| Formula | Theory | Remark | Result |
|---|---|---|---|
| monoclinic BiVO4(010)/orthorhombic K2S3(010) interface | r²SCAN+rVV10 with HSE06 band edges | - | valence band offset ΔEv (positive if lower in K2S3) -1.58 eV; conduction band offset ΔEc (positive if lower in K2S3) -0.811 eV |
| Cmc21 Bi2GeO5(100) on I4/mcm Ba3SiO5(110) | r²SCAN+rVV10 with HSE06 band edges | - | valence band offset ΔEv (positive if lower in Ba3SiO5) -0.25 eV |
| F-43m AlAs(110) on F-43m CdS(110) | r²SCAN+rVV10 with dielectric-dependent hybrid r²SCAN band edges | - | valence band offset ΔEv (positive if lower in CdS) 1.10 eV |
| monoclinic HfS3(001)/tetragonal Zr3GeO8(001) interface | r²SCAN+rVV10 with HSE06 band edges | - | valence band offset ΔEv (positive if lower in Zr3GeO8) 1.66 eV; conduction band offset ΔEc (positive if lower in Zr3GeO8) -2.11 eV |
| cubic CdSe(100)/tetragonal AlInAs2(001) [zincblende (100)] interface, coincidence cell 4 | DFT-HSE06 | not checked against measurements | valence band offset ΔEv (positive if lower in AlInAs2) -0.54 eV; conduction band offset ΔEc (positive if lower in AlInAs2) -0.57 eV |
| rhombohedral Sb2Te3(0001)/rhombohedral Ga2O3(0001) interface | r²SCAN+rVV10 with HSE06 band edges | - | valence band offset ΔEv (positive if lower in Ga2O3) 2.24 eV; conduction band offset ΔEc (positive if lower in Ga2O3) -2.18 eV |
| tetragonal BiOF(001)/orthorhombic Ca2Si(001) interface | r²SCAN+rVV10 with HSE06 band edges | - | valence band offset ΔEv (positive if lower in Ca2Si) -3.91 eV |
| cubic Ar(100)/tetragonal MgAs4(100) interface | r²SCAN+rVV10 with HSE06 band edges | - | valence band offset ΔEv (positive if lower in MgAs4) -6.06 eV; conduction band offset ΔEc (positive if lower in MgAs4) 2.95 eV |
| orthorhombic ZnSiN2(010)/cubic Ar(100) interface | r²SCAN+rVV10 with HSE06 band edges | - | valence band offset ΔEv (positive if lower in Ar) 4.22 eV; conduction band offset ΔEc (positive if lower in Ar) -1.32 eV |
| orthorhombic Sr2Sn(001)/tetragonal Si3Ge(210) [diamond structure (310)] interface | r²SCAN+rVV10 with HSE06 band edges | - | valence band offset ΔEv (positive if lower in Si3Ge) 0.11 eV; conduction band offset ΔEc (positive if lower in Si3Ge) -0.19 eV |
| P63/mmc GaS(0001) on R-3m Bi2Se3(0001) | r²SCAN+rVV10 with HSE06 band edges | - | valence band offset ΔEv (positive if lower in Bi2Se3) -0.282 eV; conduction band offset ΔEc (positive if lower in Bi2Se3) 1.77 eV |
| F-43m BeS(110) on Fd-3m Y2Ti2O7(110) | r²SCAN+rVV10 with HSE06 band edges | - | valence band offset ΔEv (positive if lower in Y2Ti2O7) 1.23 eV; conduction band offset ΔEc (positive if lower in Y2Ti2O7) 0.806 eV |
| cubic GeTe(100)/tetragonal Ga2AsP(100) [zincblende (110)] interface | r²SCAN+rVV10 with HSE06 band edges | - | valence band offset ΔEv (positive if lower in Ga2AsP) 0.56 eV; conduction band offset ΔEc (positive if lower in Ga2AsP) -0.92 eV |
| rhombohedral AlF3(01-12)/hexagonal AlN(10-10) interface | r²SCAN+rVV10 with HSE06 band edges | - | valence band offset ΔEv (positive if lower in AlN) -4.44 eV; conduction band offset ΔEc (positive if lower in AlN) 0.661 eV |
| trigonal B2O3(01-11)/cubic CdSe(110) interface | r²SCAN+rVV10 with HSE06 band edges | - | valence band offset ΔEv (positive if lower in CdSe) -3.69 eV; conduction band offset ΔEc (positive if lower in CdSe) 3.43 eV |
| palmierite-type Ba3V2O8(0001)/palmierite-type Ba3P2O8(0001) interface | r²SCAN+rVV10 with HSE06 band edges | - | valence band offset ΔEv (positive if lower in Ba3P2O8) 0.0303 eV; conduction band offset ΔEc (positive if lower in Ba3P2O8) -1.69 eV |
| cubic LiBr(100)/orthorhombic Sc2S3(001) interface | r²SCAN+rVV10 with HSE06 band edges | - | valence band offset ΔEv (positive if lower in Sc2S3) -1.42 eV; conduction band offset ΔEc (positive if lower in Sc2S3) 2.78 eV |
| cubic MgS(100)/trigonal CaMg2N2(0001) interface | r²SCAN+rVV10 with HSE06 band edges | - | valence band offset ΔEv (positive if lower in CaMg2N2) -1.68 eV; conduction band offset ΔEc (positive if lower in CaMg2N2) -1.16 eV |
| cubic MgSe(100)/tetragonal AlGaAs2(100) [zincblende (110)] interface | r²SCAN+rVV10 with HSE06 band edges | - | valence band offset ΔEv (positive if lower in AlGaAs2) -1.59 eV; conduction band offset ΔEc (positive if lower in AlGaAs2) -0.800 eV |
| cubic InSb(110)/cubic TiCoSb(110) interface | r²SCAN+rVV10 with HSE06 band edges | - | valence band offset ΔEv (positive if lower in TiCoSb) 0.18 eV; conduction band offset ΔEc (positive if lower in TiCoSb) -1.13 eV |
| P42/mnm SnO2(110) on R3m RbIO3(11-20) | r²SCAN+rVV10 with HSE06 band edges | - | valence band offset ΔEv (positive if lower in RbIO3) -1.48 eV; conduction band offset ΔEc (positive if lower in RbIO3) -2.21 eV |
| P63mc BeO(10-10) on R-3c GaF3(11-20) | r²SCAN+rVV10 with HSE06 band edges | - | valence band offset ΔEv (positive if lower in GaF3) 2.06 eV; conduction band offset ΔEc (positive if lower in GaF3) 3.89 eV |
| I-42d AgAlSe2(110) on I-42d AgInS2(110), fit 3 | r²SCAN+rVV10 | this method missed its lab check | valence band offset ΔEv (positive if lower in AgInS2) 0.08 eV; conduction band offset ΔEc (positive if lower in AgInS2) 1.06 eV |
| β-KBiS2(10-14)/cubic Ge(110) interface | r²SCAN+rVV10 with HSE06 band edges | - | valence band offset ΔEv (positive if lower in Ge) -1.24 eV |